* ZnO: GGA-PBEsol volume of the conventional unit cell 47.07 Å³, number of atoms in the cell 4
* scheelite WCaO4: vdW-DF-cx volume of the conventional unit cell 308.9 Å³, number of formula units Z 4